First-principles data

Formula	Space group	Theory	Remark	Result
monoclinic HfZr5P6	C2/m	r²SCAN	-	elastic constant (C11) 250 GPa; elastic constant (C12) 73.5 GPa; elastic constant (C13) 106 GPa; elastic constant (C22) 251 GPa; elastic constant (C23) 106 GPa; elastic constant (C33) 217 GPa
cubic NbMn2	Fd-3m	r²SCAN	-	elastic constant (C11) 204 GPa; elastic constant (C12) 52.7 GPa; elastic constant (C44) 78.2 GPa
triclinic C30H22N8O2	P-1	r²SCAN+rVV10	-	elastic constant (C11) 20.5 GPa; elastic constant (C12) 11.1 GPa; elastic constant (C13) 11.0 GPa; elastic constant (C22) 18.8 GPa; elastic constant (C23) 13.1 GPa; elastic constant (C33) 32.3 GPa
C9H12Cu2N8O3	P-1	r²SCAN+rVV10	-	elastic constant (C44) 10.4 GPa; elastic constant (C55) 10.2 GPa; elastic constant (C66) 10.8 GPa; elastic constant (C14) -0.6 GPa; elastic constant (C15) -6.7 GPa; elastic constant (C16) -0.7 GPa
monoclinic Ca2MnHfO6	P21/c	r²SCAN+U	-	elastic constant (C46) 4.5 GPa
orthorhombic MgB4	Pnma	r²SCAN	-	elastic constant (C44) 120 GPa; elastic constant (C55) 194 GPa; elastic constant (C66) 103 GPa
Sr2InGe2	P4/mbm	r²SCAN	-	elastic constant (C11) 62.6 GPa; elastic constant (C12) 30.5 GPa; elastic constant (C13) 26.2 GPa; elastic constant (C33) 99.8 GPa; elastic constant (C44) 42.0 GPa; elastic constant (C66) 38.2 GPa
Na2PdS2	Cmc21	r²SCAN	-	elastic constant (C11) 127 GPa; elastic constant (C12) 26.5 GPa; elastic constant (C13) 25.1 GPa; elastic constant (C22) 56.0 GPa; elastic constant (C23) 34.6 GPa; elastic constant (C33) 52.8 GPa
monoclinic SrNi2F8	C2	r²SCAN+U	-	elastic constant (C44) 46.4 GPa; elastic constant (C55) 40.0 GPa; elastic constant (C66) 18.2 GPa; elastic constant (C15) 7.3 GPa; elastic constant (C25) -0.2 GPa; elastic constant (C35) -4.2 GPa
monoclinic MgBe2Te3	Cc	r²SCAN+rVV10 and r²SCAN	-	elastic constant (C44) 26.1 GPa; elastic constant (C55) 23.0 GPa; elastic constant (C66) 29.3 GPa; elastic constant (C15) 8.8 GPa; elastic constant (C25) -6.9 GPa; elastic constant (C35) -0.4 GPa
monoclinic CaCuGe2O6	C2/c	r²SCAN	elastically unstable	elastic constant (C46) 23.4 GPa
orthorhombic Ca2RuPtSn4	Amm2	r²SCAN	-	elastic constant (C44) 36.6 GPa; elastic constant (C55) 42.1 GPa; elastic constant (C66) 69.2 GPa
CaY3In2	Pmma	r²SCAN	-	elastic constant (C44) 27.0 GPa; elastic constant (C55) 37.1 GPa; elastic constant (C66) 37.3 GPa
tetragonal Y2Pt3AuSi4	P-4m2	r²SCAN	-	elastic constant (C11) 239 GPa; elastic constant (C12) 95.7 GPa; elastic constant (C13) 133 GPa; elastic constant (C33) 240 GPa; elastic constant (C44) 64.1 GPa; elastic constant (C66) 36.1 GPa
tetragonal Hf2ZrAs2	P4/mbm	r²SCAN	-	elastic constant (C11) 224 GPa; elastic constant (C12) 79.4 GPa; elastic constant (C13) 110 GPa; elastic constant (C33) 215 GPa; elastic constant (C44) 89.8 GPa; elastic constant (C66) 81.7 GPa
VW2MoCr	P21/m	r²SCAN	-	elastic constant (C46) -18.7 GPa